HSE06+SOC gives Si0.90625Sn0.09375/Si0.46875Ge0.53125 on Si0.75Ge0.25(110) a calculated E<sub>g</sub>(Si<sub>0.46875</sub>Ge<sub>0.53125</sub>) of 0.836 eV.